1. hexagonal LiSnF3 (P6_3mc): PBEsol, harmonic top-to-bottom frequency ratio of the lowest-lying gap in the PBEsol phonon spectrum (1 when there is no gap) 1, harmonic ZPVE at the GGA-PBEsol level 43.0 meV atom⁻¹, vibrational contribution to the entropy at T = 298 K from DFT-PBEsol 143.0 J/(mol K)
2. Pt2CuZn (P4/mmm), element: Zn: PBEsol, harmonic top-to-bottom frequency ratio of the lowest-lying gap in the PBEsol phonon spectrum (1 when there is no gap) 1, harmonic ZPVE at the GGA-PBEsol level 26.6 meV atom⁻¹, vibrational contribution to the entropy at T = 298 K from DFT-PBEsol 148.4 J/(mol K), average Zn vibrational frequency (PBEsol) 172 cm^-1, PBEsol average force constant of zinc 121 N/m, DFT-PBEsol per-axis ⟨u²⟩^(1/2) of Zn at T = 0 K 0.0414 angstrom
3. cubic KNaF2 (Fd-3m), element: K: PBEsol, harmonic top-to-bottom frequency ratio of the lowest-lying gap in the PBEsol phonon spectrum (1 when there is no gap) 1, harmonic ZPVE at the GGA-PBEsol level 33.9 meV atom⁻¹, vibrational contribution to the entropy at T = 298 K from DFT-PBEsol 122.4 J/(mol K), harmonic lattice specific heat at 298 K computed with the PBEsol functional 93.2 J/(mol K), average K vibrational frequency (PBEsol) 151 cm^-1, DFT-PBEsol per-axis ⟨u²⟩^(1/2) of K at T = 298 K 0.119 angstrom
4. tetragonal LiNbSi2 (I4/mmm): PBEsol, harmonic top-to-bottom frequency ratio of the lowest-lying gap in the PBEsol phonon spectrum (1 when there is no gap) 1.3, harmonic ZPVE at the GGA-PBEsol level 54.5 meV atom⁻¹, vibrational contribution to the entropy at T = 298 K from DFT-PBEsol 83.2 J/(mol K)
5. Ir2BeGe2 (P-3m1), element: Ge: PBEsol, harmonic top-to-bottom frequency ratio of the lowest-lying gap in the PBEsol phonon spectrum (1 when there is no gap) 1.71, harmonic ZPVE at the GGA-PBEsol level 33.9 meV atom⁻¹, vibrational contribution to the entropy at T = 298 K from DFT-PBEsol 168.5 J/(mol K), average Ge vibrational frequency (PBEsol) 187 cm^-1, PBEsol average force constant of germanium 162 N/m, DFT-PBEsol per-axis ⟨u²⟩^(1/2) of Ge at T = 0 K 0.0383 angstrom
6. hexagonal ThPtGe (P6_3mc): PBEsol, harmonic top-to-bottom frequency ratio of the lowest-lying gap in the PBEsol phonon spectrum (1 when there is no gap) 1.42, harmonic ZPVE at the GGA-PBEsol level 21.9 meV atom⁻¹, vibrational contribution to the entropy at T = 298 K from DFT-PBEsol 128.7 J/(mol K)
7. trigonal Ba2Be3O5 (P321): PBEsol, harmonic top-to-bottom frequency ratio of the lowest-lying gap in the PBEsol phonon spectrum (1 when there is no gap) 1.1, harmonic ZPVE at the GGA-PBEsol level 81.4 meV atom⁻¹, vibrational contribution to the entropy at T = 298 K from DFT-PBEsol 177 J/(mol K), harmonic lattice specific heat at 298 K computed with the PBEsol functional 171 J/(mol K)
8. vacancy-ordered double perovskite Cs2PdI6, element: Cs: PBEsol, harmonic top-to-bottom frequency ratio of the lowest-lying gap in the PBEsol phonon spectrum (1 when there is no gap) 1.18, harmonic ZPVE at the GGA-PBEsol level 13.7 meV atom⁻¹, vibrational contribution to the entropy at T = 298 K from DFT-PBEsol 502.2 J/(mol K), harmonic lattice specific heat at 298 K computed with the PBEsol functional 221.4 J/(mol K), average Cs vibrational frequency (PBEsol) 48 cm^-1, DFT-PBEsol per-axis ⟨u²⟩^(1/2) of Cs at T = 298 K 0.192 angstrom
9. cubic MgRh2Al (Fm-3m): PBEsol, harmonic top-to-bottom frequency ratio of the lowest-lying gap in the PBEsol phonon spectrum (1 when there is no gap) 1.37, harmonic ZPVE at the GGA-PBEsol level 42.8 meV atom⁻¹, vibrational contribution to the entropy at T = 298 K from DFT-PBEsol 103.6 J/(mol K)
10. LaNi2Rh2Si (Cmmm): PBEsol, harmonic top-to-bottom frequency ratio of the lowest-lying gap in the PBEsol phonon spectrum (1 when there is no gap) 1.17, harmonic ZPVE at the GGA-PBEsol level 32.9 meV atom⁻¹, vibrational contribution to the entropy at T = 298 K from DFT-PBEsol 197.4 J/(mol K)
11. tetragonal LiScHf2N4 (I-4m2): PBEsol, harmonic top-to-bottom frequency ratio of the lowest-lying gap in the PBEsol phonon spectrum (1 when there is no gap) 1, harmonic ZPVE at the GGA-PBEsol level 65.9 meV atom⁻¹, vibrational contribution to the entropy at T = 298 K from DFT-PBEsol 149.6 J/(mol K), harmonic lattice specific heat at 298 K computed with the PBEsol functional 153.6 J/(mol K)
12. K2HgSnTe4 (I-42m): PBEsol, harmonic top-to-bottom frequency ratio of the lowest-lying gap in the PBEsol phonon spectrum (1 when there is no gap) 1.27, harmonic ZPVE at the GGA-PBEsol level 16.7 meV atom⁻¹, vibrational contribution to the entropy at T = 298 K from DFT-PBEsol 399.2 J/(mol K)
13. trigonal sodium hexafluorotitanate (Na2TiF6) (P-31m): PBEsol, harmonic top-to-bottom frequency ratio of the lowest-lying gap in the PBEsol phonon spectrum (1 when there is no gap) 1.42, harmonic ZPVE at the GGA-PBEsol level 49.7 meV atom⁻¹, vibrational contribution to the entropy at T = 298 K from DFT-PBEsol 228.6 J/(mol K)
14. tetragonal LiMgSCl (P4/nmm): PBEsol, harmonic top-to-bottom frequency ratio of the lowest-lying gap in the PBEsol phonon spectrum (1 when there is no gap) 1, harmonic ZPVE at the GGA-PBEsol level 39.2 meV atom⁻¹, vibrational contribution to the entropy at T = 298 K from DFT-PBEsol 109.6 J/(mol K), harmonic lattice specific heat at 298 K computed with the PBEsol functional 90.8 J/(mol K)
15. cubic LiBeSb (F-43m), element: Sb: PBEsol, harmonic top-to-bottom frequency ratio of the lowest-lying gap in the PBEsol phonon spectrum (1 when there is no gap) 1.71, harmonic ZPVE at the GGA-PBEsol level 53.9 meV atom⁻¹, vibrational contribution to the entropy at T = 298 K from DFT-PBEsol 69.3 J/(mol K), average Sb vibrational frequency (PBEsol) 123 cm^-1, PBEsol average force constant of antimony 133 N/m, DFT-PBEsol per-axis ⟨u²⟩^(1/2) of Sb at T = 0 K 0.0356 angstrom
16. tetragonal SrIrN (P4_2/mmc): PBEsol, harmonic top-to-bottom frequency ratio of the lowest-lying gap in the PBEsol phonon spectrum (1 when there is no gap) 1.57, harmonic ZPVE at the GGA-PBEsol level 51.0 meV atom⁻¹, vibrational contribution to the entropy at T = 298 K from DFT-PBEsol 91.2 J/(mol K)
17. tetragonal K3Rh6Ge2Sb4 (I4/mmm): PBEsol, harmonic top-to-bottom frequency ratio of the lowest-lying gap in the PBEsol phonon spectrum (1 when there is no gap) 1, harmonic ZPVE at the GGA-PBEsol level 28.0 meV atom⁻¹, vibrational contribution to the entropy at T = 298 K from DFT-PBEsol 555 J/(mol K), harmonic lattice specific heat at 298 K computed with the PBEsol functional 356 J/(mol K)
18. LiMnO2 (Pmmn): PBEsol, harmonic top-to-bottom frequency ratio of the lowest-lying gap in the PBEsol phonon spectrum (1 when there is no gap) 1, harmonic ZPVE at the GGA-PBEsol level 64.9 meV atom⁻¹, vibrational contribution to the entropy at T = 298 K from DFT-PBEsol 73.2 J/(mol K)
19. DyRh4In3 (Im-3m): PBEsol, harmonic top-to-bottom frequency ratio of the lowest-lying gap in the PBEsol phonon spectrum (1 when there is no gap) 1, harmonic ZPVE at the GGA-PBEsol level 24.9 meV atom⁻¹, vibrational contribution to the entropy at T = 298 K from DFT-PBEsol 300.0 J/(mol K)
20. orthorhombic Ta2VCAs (Cmcm): PBEsol, harmonic top-to-bottom frequency ratio of the lowest-lying gap in the PBEsol phonon spectrum (1 when there is no gap) 1.95, harmonic ZPVE at the GGA-PBEsol level 50.7 meV atom⁻¹, vibrational contribution to the entropy at T = 298 K from DFT-PBEsol 133.0 J/(mol K), harmonic lattice specific heat at 298 K computed with the PBEsol functional 104.5 J/(mol K)
21. orthorhombic RbAlGe2O6 (Cmcm): PBEsol, harmonic top-to-bottom frequency ratio of the lowest-lying gap in the PBEsol phonon spectrum (1 when there is no gap) 1.06, harmonic ZPVE at the GGA-PBEsol level 74.1 meV atom⁻¹, vibrational contribution to the entropy at T = 298 K from DFT-PBEsol 178 J/(mol K)
22. Y2S (P4/nmm): PBEsol, harmonic top-to-bottom frequency ratio of the lowest-lying gap in the PBEsol phonon spectrum (1 when there is no gap) 1.78, harmonic ZPVE at the GGA-PBEsol level 32.3 meV atom⁻¹, vibrational contribution to the entropy at T = 298 K from DFT-PBEsol 102.0 J/(mol K), harmonic lattice specific heat at 298 K computed with the PBEsol functional 69.6 J/(mol K)
23. rhombohedral Ca2NiFeO6 (R-3): PBEsol, harmonic top-to-bottom frequency ratio of the lowest-lying gap in the PBEsol phonon spectrum (1 when there is no gap) 1.05, harmonic ZPVE at the GGA-PBEsol level 58.2 meV atom⁻¹, vibrational contribution to the entropy at T = 298 K from DFT-PBEsol 209 J/(mol K)
24. PtAu4 (I4/m), element: Au: PBEsol, harmonic top-to-bottom frequency ratio of the lowest-lying gap in the PBEsol phonon spectrum (1 when there is no gap) 1, harmonic ZPVE at the GGA-PBEsol level 18.4 meV atom⁻¹, vibrational contribution to the entropy at T = 298 K from DFT-PBEsol 228.0 J/(mol K), average Au vibrational frequency (PBEsol) 99 cm^-1, PBEsol average force constant of gold 129 N/m, DFT-PBEsol per-axis ⟨u²⟩^(1/2) of Au at T = 0 K 0.0321 angstrom